| compound | space group | functional | result |
|---|---|---|---|
| Be2Os(CN)6 | P-3m1, no. 164 | r²SCAN+rVV10 | unit-cell volume (15 atoms) 256.8 Å³ |
| hübnerite (manganese(II) tungstate) | - | PBE+U | unit-cell volume 145.2 Å³; number of atoms in the cell 12; volume per atom 12.10 Å³ |